Computed values

crystal	space group	method	n_max − n_min	index of refraction (n)
RaLaAgCl6	P-6	r2SCAN, of the electrons alone	0.022	1.882